Simulation summary

With r2SCAN with spin-orbit coupling, we obtain for HfMoSe4 (Pm) a mean spin splitting at the Fermi level in r2SCAN of 79 meV.